Simulation summary

At the r2SCAN+D4 level, hashemite (barium chromate) shows a unit cell volume of 364.8 Å³ and a number of formula units Z of 4.